Crystal  Symmetry  Theory  Remark  Result
tetragonal GeS (germanium monosulfide)  No. 129  r2SCAN with spin–orbit coupling  The undoped crystal's own electrons and holes change the coefficient by 10 μV/K or more up to 10¹⁸ per cm³ at 900 K, and the second set's often at heavier doping and lower temperature too. Those values hang on the gap, and on giving electrons and holes the same relaxation time. r2SCAN usually makes a gap too narrow. HSE06 gives these bands a gap of 1.13 eV  undoped Seebeck coefficient (a, 600 K) 295 μV/K; undoped Seebeck coefficient (a, 900 K) 217 μV/K; undoped Seebeck coefficient (c, 600 K) -440 μV/K; undoped Seebeck coefficient (c, 900 K) -315 μV/K
anti-K2NiF4-type Ca4Sb2O  -  HSE06 with spin–orbit coupling  -  undoped Seebeck coefficient (a, 900 K) -246 μV/K; undoped Seebeck coefficient (c, 900 K) 326 μV/K
AgAuCl4  C2/c  r2SCAN with spin–orbit coupling  The undoped crystal's own electrons and holes change the coefficient by 10 μV/K or more up to 10¹⁸ per cm³ at 600 K and up to 10¹⁹ at 900 K, and the second set's often at heavier doping and lower temperature too. Those values, of which some even have their sign reversed, hang on the gap, and on giving electrons and holes the same relaxation time. r2SCAN usually makes a gap too narrow. HSE06 gives these bands a gap of 1.83 eV  undoped Seebeck coefficient (best conducting, 600 K) -480 μV/K; undoped Seebeck coefficient (best conducting, 900 K) -364 μV/K; undoped Seebeck coefficient (second, 600 K) -285 μV/K; undoped Seebeck coefficient (second, 900 K) -173 μV/K; undoped Seebeck coefficient (third, 600 K) 268 μV/K; undoped Seebeck coefficient (third, 900 K) 156 μV/K
chalcopyrite magnesium silicon phosphide  -  r2SCAN with spin–orbit coupling  -  undoped Seebeck coefficient (a, 900 K) -462 μV/K; undoped Seebeck coefficient (c, 900 K) -473 μV/K
monoclinic SeS2 (selenium disulfide)  No. 5  r2SCAN with spin–orbit coupling  -  undoped Seebeck coefficient (best conducting, 900 K) 133 μV/K; undoped Seebeck coefficient (second, 900 K) 354 μV/K; undoped Seebeck coefficient (third, 900 K) 387 μV/K
tetragonal MgZnSi2P4  No. 82  r2SCAN with spin–orbit coupling  -  undoped Seebeck coefficient (a, 900 K) -403 μV/K; undoped Seebeck coefficient (c, 900 K) -179 μV/K
orthorhombic Y2GeTaN5  No. 36  HSE06 with spin–orbit coupling  -  undoped Seebeck coefficient (a, 600 K) -664 μV/K; undoped Seebeck coefficient (a, 900 K) -500 μV/K
rhombohedral ScInSe2  No. 160  r2SCAN with spin–orbit coupling  The undoped crystal's own electrons and holes change the coefficient by 10 μV/K or more up to 10¹⁹ per cm³ at 300 K, up to 10¹⁹ at 600 K and up to 10²⁰ at 900 K, and the second set's often at heavier doping and lower temperature too. Those values, of which some even have their sign reversed, hang on the gap, and on giving electrons and holes the same relaxation time. r2SCAN usually makes a gap too narrow. HSE06 gives these bands a gap of 0.36 eV  undoped Seebeck coefficient (a, 300 K) -90 μV/K; undoped Seebeck coefficient (a, 600 K) -80 μV/K; undoped Seebeck coefficient (a, 900 K) -66 μV/K; undoped Seebeck coefficient (c, 300 K) 57 μV/K; undoped Seebeck coefficient (c, 600 K) 48 μV/K; undoped Seebeck coefficient (c, 900 K) 58 μV/K
orthorhombic La2SnS5  No. 55  r2SCAN with spin–orbit coupling  The undoped crystal's own electrons and holes change the coefficient by 10 μV/K or more up to 10¹⁸ per cm³ at 300 K, up to 10¹⁹ at 600 K and up to 10²⁰ at 900 K, and the second set's often at heavier doping and lower temperature too. Those values, of which some even have their sign reversed, hang on the gap, and on giving electrons and holes the same relaxation time. r2SCAN usually makes a gap too narrow. HSE06 gives these bands a gap of 0.60 eV  undoped Seebeck coefficient (c, 300 K) -149 μV/K; undoped Seebeck coefficient (c, 600 K) -90 μV/K; undoped Seebeck coefficient (c, 900 K) -81 μV/K
monoclinic Be2Ge2AsP3  No. 5  HSE06 with spin–orbit coupling  -  undoped Seebeck coefficient (900 K) 82 μV/K
monoclinic Hg3O2Cl2  No. 14  r2SCAN with spin–orbit coupling  The undoped crystal's own electrons and holes change the coefficient by 10 μV/K or more up to 10¹⁹ per cm³ at 600 K and up to 10²⁰ at 900 K, and the second set's often at heavier doping and lower temperature too. Those values, of which some even have their sign reversed, hang on the gap, and on giving electrons and holes the same relaxation time. r2SCAN usually makes a gap too narrow. HSE06 gives these bands a gap of 1.29 eV  undoped Seebeck coefficient (300 K) -672 μV/K; undoped Seebeck coefficient (600 K) -353 μV/K; undoped Seebeck coefficient (900 K) -251 μV/K
hexagonal YbCdSn  No. 189  r2SCAN with spin–orbit coupling  The undoped crystal's own electrons and holes change the coefficient by 10 μV/K or more up to 10²¹ per cm³ at 300 K, up to 10²¹ at 600 K and up to 10²¹ at 900 K, and the second set's often at heavier doping and lower temperature too. Those values, of which some even have their sign reversed, hang on the overlap, and on giving electrons and holes the same relaxation time. r2SCAN can close a real gap  undoped Seebeck coefficient (a, 300 K) -155 μV/K; undoped Seebeck coefficient (a, 600 K) -128 μV/K; undoped Seebeck coefficient (a, 900 K) -100 μV/K; undoped Seebeck coefficient (c, 300 K) -130 μV/K; undoped Seebeck coefficient (c, 600 K) -125 μV/K; undoped Seebeck coefficient (c, 900 K) -100 μV/K
Ca2AgScTe4  P2/m  r2SCAN with spin–orbit coupling  The undoped crystal's own electrons and holes change the coefficient by 10 μV/K or more up to 10¹⁹ per cm³ at 600 K and up to 10²⁰ at 900 K, and the second set's often at heavier doping and lower temperature too. Those values, of which some even have their sign reversed, hang on the gap, and on giving electrons and holes the same relaxation time. r2SCAN usually makes a gap too narrow. HSE06 gives these bands a gap of 0.77 eV  undoped Seebeck coefficient (best conducting, 300 K) 53 μV/K; undoped Seebeck coefficient (best conducting, 600 K) 7 μV/K; undoped Seebeck coefficient (best conducting, 900 K) -31 μV/K; undoped Seebeck coefficient (second, 300 K) -246 μV/K; undoped Seebeck coefficient (second, 600 K) -162 μV/K; undoped Seebeck coefficient (second, 900 K) -116 μV/K
RbTlO2  R-3m  r2SCAN with spin–orbit coupling  The undoped crystal's own electrons and holes change the coefficient by 10 μV/K or more up to 10¹⁸ per cm³ at 900 K, and the second set's often at heavier doping and lower temperature too. Those values hang on the gap, and on giving electrons and holes the same relaxation time. r2SCAN usually makes a gap too narrow. HSE06 gives these bands a gap of 2.02 eV  undoped Seebeck coefficient (900 K) -555 μV/K
orthorhombic Ga5As3S3  No. 25  HSE06 with spin–orbit coupling  -  undoped Seebeck coefficient (a, 900 K) 164 μV/K; undoped Seebeck coefficient (b, 900 K) -1088 μV/K; undoped Seebeck coefficient (c, 900 K) -466 μV/K
monoclinic Sr3Ge2N2  No. 11  HSE06 with spin–orbit coupling  -  undoped Seebeck coefficient (third, 300 K) -1 μV/K; undoped Seebeck coefficient (third, 600 K) -2 μV/K; undoped Seebeck coefficient (third, 900 K) -2 μV/K
orthorhombic AgPtAsS2  No. 36  HSE06 with spin–orbit coupling  -  undoped Seebeck coefficient (a, 600 K) 27 μV/K; undoped Seebeck coefficient (b, 600 K) -260 μV/K; undoped Seebeck coefficient (b, 900 K) -206 μV/K; undoped Seebeck coefficient (c, 600 K) -443 μV/K; undoped Seebeck coefficient (c, 900 K) -302 μV/K
monoclinic AgCuO2  No. 12  HSE06 with spin–orbit coupling  -  undoped Seebeck coefficient (600 K) -84 μV/K; undoped Seebeck coefficient (900 K) -85 μV/K
tetragonal Zn2SnSiP4  No. 82  HSE06 with spin–orbit coupling  -  undoped Seebeck coefficient (900 K) 93 μV/K
monoclinic Cu2CdGeSe3S  No. 8  r2SCAN with spin–orbit coupling  The undoped crystal's own electrons and holes change the coefficient by 10 μV/K or more up to 10¹⁹ per cm³ at 600 K and up to 10²⁰ at 900 K, and the second set's often at heavier doping and lower temperature too. Those values, of which some even have their sign reversed, hang on the gap, and on giving electrons and holes the same relaxation time. r2SCAN usually makes a gap too narrow. HSE06 gives these bands a gap of 0.97 eV  undoped Seebeck coefficient (third, 300 K) -399 μV/K; undoped Seebeck coefficient (third, 600 K) -179 μV/K; undoped Seebeck coefficient (third, 900 K) -118 μV/K
stannite CZTSe  -  r2SCAN with spin–orbit coupling  The undoped crystal's own electrons and holes change the coefficient by 10 μV/K or more up to 10¹⁹ per cm³ at 300 K, up to 10²⁰ at 600 K and up to 10²⁰ at 900 K, and the second set's often at heavier doping and lower temperature too. Those values, of which some even have their sign reversed, hang on the gap, and on giving electrons and holes the same relaxation time. r2SCAN usually makes a gap too narrow. HSE06 gives these bands a gap of 0.57 eV  undoped Seebeck coefficient (a, 300 K) -61 μV/K; undoped Seebeck coefficient (a, 600 K) -72 μV/K; undoped Seebeck coefficient (a, 900 K) -68 μV/K; undoped Seebeck coefficient (c, 300 K) -69 μV/K; undoped Seebeck coefficient (c, 600 K) -61 μV/K; undoped Seebeck coefficient (c, 900 K) -32 μV/K
Cu3PSe4  Pmn21  r2SCAN with spin–orbit coupling  The undoped crystal's own electrons and holes change the coefficient by 10 μV/K or more up to 10¹⁹ per cm³ at 600 K and up to 10²⁰ at 900 K, and the second set's often at heavier doping and lower temperature too. Those values, of which some even have their sign reversed, hang on the gap, and on giving electrons and holes the same relaxation time. r2SCAN usually makes a gap too narrow. HSE06 gives these bands a gap of 1.02 eV  undoped Seebeck coefficient (a, 300 K) -250 μV/K; undoped Seebeck coefficient (a, 600 K) -183 μV/K; undoped Seebeck coefficient (a, 900 K) -157 μV/K; undoped Seebeck coefficient (b, 300 K) -478 μV/K; undoped Seebeck coefficient (b, 600 K) -189 μV/K; undoped Seebeck coefficient (b, 900 K) -53 μV/K
hexagonal Zr2N2Se  No. 194  r2SCAN with spin–orbit coupling  The undoped crystal's own electrons and holes change the coefficient by 10 μV/K or more up to 10¹⁸ per cm³ at 600 K and up to 10¹⁹ at 900 K, and the second set's often at heavier doping and lower temperature too. Those values hang on the gap, and on giving electrons and holes the same relaxation time. r2SCAN usually makes a gap too narrow  undoped Seebeck coefficient (a, 300 K) -359 μV/K; undoped Seebeck coefficient (a, 600 K) -217 μV/K; undoped Seebeck coefficient (a, 900 K) -165 μV/K; undoped Seebeck coefficient (c, 300 K) 409 μV/K
tetragonal Rb2PdI2Br4  No. 139  r2SCAN with spin–orbit coupling  The undoped crystal's own electrons and holes change the coefficient by 10 μV/K or more up to 10¹⁸ per cm³ at 300 K, up to 10¹⁹ at 600 K and up to 10²⁰ at 900 K, and the second set's often at heavier doping and lower temperature too. Those values, of which some even have their sign reversed, hang on the gap, and on giving electrons and holes the same relaxation time. r2SCAN usually makes a gap too narrow. HSE06 gives these bands a gap of 0.85 eV  undoped Seebeck coefficient (a, 600 K) 95 μV/K; undoped Seebeck coefficient (a, 900 K) 112 μV/K; undoped Seebeck coefficient (c, 300 K) -554 μV/K; undoped Seebeck coefficient (c, 600 K) -354 μV/K; undoped Seebeck coefficient (c, 900 K) -290 μV/K